DFT results

| formula | space group | theory | remark | result |
|---|---|---|---|---|
| TiMo4B15 | R3m | GGA-PBE | - | volume of the unit cell (hexagonal axes) 504.6 Å³; number of atoms in the cell 60 |
| Mg3CuO4 | P2/m | GGA-PBE | - | unit-cell volume (16 atoms) 154.0 Å³ |
| Ca5Ga4Ge | P4/mmm | r²SCAN | - | cell volume 241.9 Å³; number of atoms in the cell 10 |
| CaCo2O4 | P21/m | r2SCAN+rVV10 | - | unit cell volume (14 atoms) 147.7 Å³ |
| Nb3V2Mo | Cmmm | r²SCAN | - | volume of the conventional unit cell (Z = 4) 391.7 Å³ |
| MgZrIn6 | P4/mmm | PET-MAD-S 1.6 (machine-learned potential) | - | unit cell volume (8 atoms) 183.0 Å³ |
| fcc erbium | - | LAK | doubtful | unit cell volume (4 atoms) 135.7 Å³ |
| half-Heusler ScPdSb | - | DFT-LDA | - | volume of the unit cell (12 atoms) 241.7 Å³ |
| AlW5 | C2/m | r2SCAN+D3(BJ)+SOC | - | unit-cell volume 186.4 Å³; number of formula units Z 2; volume per atom 15.53 Å³ |
| BaSr2La3Te6 | P-4m2 | GGA-PBEsol | - | volume of the unit cell (Z = 2) 834.5 Å³; volume per atom 34.77 Å³ |
| MnVO3 | Cc | r2SCAN+U | - | cell volume (20 atoms) 209.4 Å³ |
| BaCu2Te2 | Pnma | r²SCAN | - | unit-cell volume 518.6 Å³; number of formula units Z 4 |
| RbLiFe2O4 | R3 | r2SCAN+U | - | cell volume (hexagonal axes) 372.5 Å³; number of formula units Z 3 |
| Heusler GdAu2In | - | r²SCAN | - | volume of the conventional unit cell 342.4 Å³; number of atoms in the cell 16 |
| Cs2Ni3Se4 | Fmmm | GGA-PBE | - | unit cell volume 1025 Å³; number of atoms in the cell 36; volume per atom 28.46 Å³ |
| HfZr3Se8 | Cmmm | GGA-PBEsol | - | cell volume V 539.6 Å³; number of formula units Z 2 |
| La2MgSnO6 | P21/c | r2SCAN+U | - | conventional cell volume 259.6 Å³; number of formula units Z 2; volume per atom 12.98 Å³ |
| Ta2Se5 | Pmmn | HSE06+D3 | - | volume of the unit cell 465.6 Å³; number of formula units Z 2; volume per atom 33.26 Å³ |
| double perovskite NaLa2IrO6 | - | r²SCAN | - | conventional cell volume (20 atoms) 267.2 Å³ |
| Cd2HgTe3 | Cmc21 | HSE | - | unit-cell volume (Z = 4) 848.9 Å³; volume per atom 35.37 Å³ |
| Al2Ni3In | R-3m | GGA-PBEsol | - | volume of the unit cell (hexagonal axes) 249.2 Å³; number of formula units Z 3 |
| InPd4Sb3 | Imm2 | GGA-PBEsol | - | volume of the conventional unit cell (Z = 2) 318.7 Å³ |
| V2Fe2PtNi3 | I4mm | PET-OMat-S (machine-learned potential) | - | cell volume (16 atoms) 195.0 Å³ |
| Tl3AsSeS2 | Cm | PET-OMat-S (machine-learned potential) | - | unit cell volume (Z = 2) 419.7 Å³ |